Computed values

* TiPtSi (space group F-43m): r2SCAN meta-GGA (remark: signs depend on the cell's orientation) second-order NLO tensor element d14 28.3 pm/V
* Ga2Se3(010) covered by BiOF(001): r2SCAN+rVV10 with HSE06 band edges ΔEv (film relative to the substrate) -2.74 eV, ΔEc (film relative to the substrate) -0.589 eV